Calculated properties

ZnRbPO4 in P2_1 by r²SCAN => unit cell volume 428.1 Å³, number of atoms in the cell 28, volume per atom 15.29 Å³
TaVC2 in P4/mmm by GGA-PBEsol => volume of the conventional unit cell (4 atoms) 40.00 Å³